Computed values

SrGeF (R-3m) was studied in DFT-r2SCAN, where its cell volume (hexagonal axes, 18 atoms) equals 375.2 Å³.